Computed values

formula & space group & theory & remark & result \\
\hline
Co$_{2}$Te$_{5}$ & C2/c & DFT-HSE06 & - & largest absolute integrated magnetization in any Co atomic sphere 1.17 Bohr magnetons; largest absolute integrated magnetization in any Te atomic sphere 0.16 Bohr magnetons \\
AcCrAsO$_{6}$ & C2 & DFT-HSE06 & - & largest absolute integrated magnetization in any Cr atomic sphere 1.68 Bohr magnetons \\
AgCoIO$_{6}$ & C2 & DFT-HSE06 & - & largest absolute integrated magnetization in any Ag atomic sphere 0.55 Bohr magnetons \\
CuC10N2H8I2Cl2 & P-1 & DFT-HSE06 & - & largest absolute integrated magnetization in any Cu atomic sphere 0.67 Bohr magnetons \\
TlUCl$_{5}$ & C2/c & DFT-HSE06 & - & largest absolute integrated magnetization in any U atomic sphere 1.86 Bohr magnetons \\
Rb$_{2}$TaCl$_{6}$ & I4/mmm & DFT-HSE06 & - & largest absolute integrated magnetization in any Ta atomic sphere 0.54 Bohr magnetons \\
Sr3Ga8Ti3O20 & P-1 & DFT-HSE06 & - & largest absolute integrated magnetization in any Ti atomic sphere 0.67 Bohr magnetons \\
Sm$_{3}$FeO$_{6}$ & Cmc2$_{1}$ & DFT-HSE06 & 4f moments left out & largest absolute integrated magnetization in any Fe atomic sphere 3.77 Bohr magnetons; largest absolute integrated magnetization in any O atomic sphere 0.18 Bohr magnetons \\
Cs$_{4}$KMn$_{3}$Br$_{12}$ & Im$\bar{3}$m & DFT-HSE06 & - & largest absolute integrated magnetization in any Mn atomic sphere 4.35 Bohr magnetons \\
SrCu$_{2}$(TeO$_{3}$)$_{2}$Cl$_{2}$ & P2$_{1}$ & DFT-HSE06 & - & largest absolute integrated magnetization in any Cu atomic sphere 0.74 Bohr magnetons \\
KCoRhF6 & P312 & DFT-HSE06 & - & largest absolute integrated magnetization in any Co atomic sphere 2.66 Bohr magnetons \\
C26H24CuF2N4O8 & P-1 & DFT-HSE06 & - & largest absolute integrated magnetization in any Cu atomic sphere 0.74 Bohr magnetons \\
Cu(BF$_{4}$)$_{2}$ & C2/m & DFT-HSE06 & - & largest absolute integrated magnetization in any Cu atomic sphere 0.83 Bohr magnetons \\
BaCuCrF$_{7}$ & Cc & DFT-HSE06 & - & largest absolute integrated magnetization in any Cr atomic sphere 2.39 Bohr magnetons; largest absolute integrated magnetization in any Cu atomic sphere 0.81 Bohr magnetons \\
KMn$_{4}$(PO$_{4}$)$_{3}$ & Pnma & DFT-HSE06 & - & largest absolute integrated magnetization in any Mn atomic sphere 4.19 Bohr magnetons \\
Sr3CaCoO6 & R-3c & DFT-HSE06 & - & largest absolute integrated magnetization in any Co atomic sphere 1.13 Bohr magnetons \\